{"formula": "Li2ZnSnS4", "sg": "#7", "xc": "HSE06 hybrid DFT", "unit-cell volume (Z = 2) [Å³]": 344.5}
{"formula": "CaSnPbTe3", "sg": "Imm2", "xc": "PET-OMAD-S (machine-learned potential)", "unit-cell volume [Å³]": 386.8, "number of atoms in the cell": 12}
{"formula": "ordered GeSe0.5Te0.5", "sg": "#11", "xc": "rev-vdW-DF2", "unit-cell volume (8 atoms) [Å³]": 204.7}
{"formula": "CoGa2VTe6", "sg": "#11", "xc": "r2SCAN+rVV10", "unit-cell volume (20 atoms) [Å³]": 561.0}
{"formula": "hexagonal NbSi2", "xc": "revPBE", "unit-cell volume [Å³]": 133.9, "number of formula units Z": 3}
{"formula": "HfNb2Mn", "sg": "Immm", "xc": "HSE06 hybrid DFT", "unit-cell volume [Å³]": 135.3, "number of formula units Z": 2, "volume per atom [Å³]": 16.91}
{"formula": "Zn6Hg2S6TeSe", "sg": "Imm2", "xc": "HSE06 hybrid DFT", "unit-cell volume [Å³]": 730.9, "number of formula units Z": 2, "volume per atom [Å³]": 22.84}
{"formula": "NbTa3Si4", "sg": "#25", "xc": "DFT (PBE)", "unit-cell volume [Å³]": 128.5, "number of formula units Z": 1, "volume per atom [Å³]": 16.06}
{"formula": "ordered Ba0.5Ca0.5As0.5P0.5", "sg": "#156", "xc": "HSE12", "unit-cell volume (4 atoms) [Å³]": 120.4}
{"formula": "TiRuO3", "sg": "#161", "xc": "DFT (PBE)", "unit-cell volume (hexagonal axes) [Å³]": 312.2, "number of formula units Z": 6}
{"formula": "AlGa3Sb3As", "sg": "#38", "xc": "r2SCAN meta-GGA", "unit-cell volume [Å³]": 440.2, "number of formula units Z": 2}
{"formula": "CsRbLi2I4", "sg": "#44", "xc": "DFT (PBEsol)", "unit-cell volume [Å³]": 634.7, "number of formula units Z": 2}
{"formula": "Sr2CoAuIn4", "sg": "Amm2", "xc": "HISS", "unit-cell volume (16 atoms) [Å³]": 392.8, "volume per atom [Å³]": 24.55}
{"formula": "InSnO2", "sg": "#166", "xc": "DFT (PBEsol)", "unit-cell volume (hexagonal axes) [Å³]": 188.9, "number of formula units Z": 3}
{"formula": "A-type Ce2O3", "xc": "BEEF-vdW", "unit-cell volume (5 atoms) [Å³]": 81.05}
{"formula": "Sc5S4Cl2", "sg": "#164", "xc": "r2SCAN meta-GGA", "unit-cell volume (11 atoms) [Å³]": 213.4}
{"formula": "HfIr2Cu", "sg": "#123", "xc": "r2SCAN meta-GGA", "unit-cell volume (4 atoms) [Å³]": 59.40}
{"formula": "Cu2RuBr5", "sg": "#8", "xc": "revTPSS", "unit-cell volume (Z = 2) [Å³]": 389.6, "volume per atom [Å³]": 24.35}
{"formula": "Na3SbS3", "sg": "P213", "xc": "r2SCAN meta-GGA", "unit-cell volume (Z = 4) [Å³]": 649.9, "volume per atom [Å³]": 23.21}
{"formula": "Ru", "sg": "Fm-3m", "xc": "DFT-LDA", "unit-cell volume (4 atoms) [Å³]": 52.58}
{"formula": "SnPbTe2", "sg": "#123", "xc": "DFT (PBEsol)", "unit-cell volume [Å³]": 128.9, "number of atoms in the cell": 4}
{"formula": "Cu2HgGeS3Se", "sg": "#8", "xc": "r2SCAN meta-GGA", "unit-cell volume (Z = 2) [Å³]": 331.2}
{"formula": "BaBS3", "sg": "#1", "xc": "r2SCAN+rVV10", "unit-cell volume (Z = 2) [Å³]": 250.4, "volume per atom [Å³]": 25.04}
{"formula": "Ti2CrIr", "sg": "#123", "xc": "r2SCAN meta-GGA", "unit-cell volume (Z = 1) [Å³]": 57.80, "volume per atom [Å³]": 14.45}
{"formula": "MgTiZn", "sg": "#129", "xc": "PET-OMat-S (machine-learned potential)", "unit-cell volume [Å³]": 106.7, "number of formula units Z": 2, "volume per atom [Å³]": 17.79}
{"formula": "MgCu2PbTe4", "sg": "#121", "xc": "PET-OMat-S (machine-learned potential)", "unit-cell volume (Z = 2) [Å³]": 503.8, "volume per atom [Å³]": 31.49}
{"formula": "Y3PtTeBr2", "sg": "#160", "xc": "optB86b-vdW", "unit-cell volume (hexagonal axes) [Å³]": 587.8, "number of formula units Z": 3}
{"formula": "NaDyPd6O8", "sg": "Pm-3", "xc": "SevenNet-l3i5 (machine-learned potential)", "unit-cell volume (Z = 1) [Å³]": 197.9}
{"formula": "La4Re6O19", "sg": "#197", "xc": "r2SCAN meta-GGA", "unit-cell volume (58 atoms) [Å³]": 742.4, "volume per atom [Å³]": 12.80}
{"formula": "C6H10N2O4", "sg": "#72", "xc": "CHGNet 0.3.0+D3(BJ) (machine-learned potential)", "unit-cell volume (Z = 4) [Å³]": 692.3, "volume per atom [Å³]": 7.867}
{"formula": "InGaN2", "sg": "#160", "xc": "PET-OMat-S (machine-learned potential)", "unit-cell volume (hexagonal axes) [Å³]": 166.9, "number of formula units Z": 3}
{"formula": "GeS2", "sg": "I4/mcm", "xc": "r2SCAN+SOC", "unit-cell volume (12 atoms) [Å³]": 232.7}